Calculated properties

| crystal | symmetry | functional | result |
|---|---|---|---|
| Y2AgSe | No. 63 | PBEsol | unit cell volume 377.8 Å³; number of atoms in the cell 16; volume per atom 23.61 Å³ |
| tetragonal BaTiO3 | No. 99 | r2SCAN | unit cell volume 64.89 Å³; number of formula units Z 1 |
| Fe6CoNi5 | No. 10 | PBEsol | unit cell volume 129.2 Å³; number of formula units Z 1 |
| B20 FeGe | P213 | r2SCAN | cell volume (8 atoms) 105.4 Å³ |
| BaMnBiH | No. 166 | r2SCAN+rVV10 | unit cell volume (hexagonal axes, 24 atoms) 665.3 Å³ |
| ZrIrPtNi | No. 47 | r2SCAN | volume of the unit cell (Z = 1) 59.93 Å³; volume per atom 14.98 Å³ |
| Zn2SSe | R3m | PBE | volume of the conventional unit cell (hexagonal axes) 267.5 Å³; number of atoms in the cell 12 |
| layered LiTiO2 | - | PET-OMAD-S (machine-learned potential) | unit cell volume (hexagonal axes, 12 atoms) 106.4 Å³ |